First-principles data

r²SCAN gives Ta3MoFe2 (P4/mmm) an interband contribution to ε2 at 0.5 eV of 85, an interband contribution to ε2 at 0.75 eV of 56, an interband contribution to ε2 at 1 eV of 36, an interband contribution to ε2 at 1.25 eV of 32, an interband contribution to ε2 at 1.5 eV of 34 and an interband contribution to ε2 at 2 eV of 33.
r²SCAN predicts that Lu2Ta2O7Cl2 (C2/m) has a formation energy per atom of -3.22 eV per atom.
G0W0+BSE predicts that Li7TaO6 (R3) (-0.5% biaxial strain in the (10-10) plane) has a binding energy Eb of the lowest-energy direct exciton of 1.899 eV, an energy of the first bright exciton of 5.624 eV and a refractive index at λ = 589 nm from the Bethe–Salpeter equation of 1.876.
HSE06 gives MgHgS2 (I-42d) an ε∞ of 5.20, a refr. index of 2.28, a birefringence of 0.019, an optical reflectivity at photon energies below Eg of 0.152 and a high-frequency polarizability α∞ of 13.5 Å³ per formula unit.
r2SCAN+rVV10 predicts that Sc3Ni4Zn2 (C2/m) (in the Sc3Pd4Zn2 lattice) has a density of states within about 0.2 eV of the Fermi energy of 0.624 states/eV per atom.
r²SCAN gives HfWGa (Pmmn) a worst-axis resistivity scaling figure of merit ρ0 × λ of 25.4 ×10⁻¹⁶ Ω m².
PBEsol predicts that IrCo2PtAl4 (R-3m) has a volume per atom of 12.7 A^3/atom.
HSE06 predicts that interstitial Zn in ZnSc2O4 (Fd-3m) (remark: further charges may be stable) has a (0/2+) thermodynamic transition level above the valence band edge of 4.51 eV and a (0/2+) thermodynamic transition level below the conduction band edge of 0.37 eV.